{"formula": "BAsO4(100) [I-4] on GaN(100) [F-43m]", "xc": "r2SCAN+rVV10", "ideal work of separation [J/m²]": 2.31, "shortest nearest-neighbor distance across the interface [Å]": 1.45, "interfacial dipole shift [eV]": -0.66}